First-principles data

Crystal & Functional & Volume per atom [Å³/atom] \\
\hline
FeSi-type GaPt & DFT-r2SCAN & 14.9 \\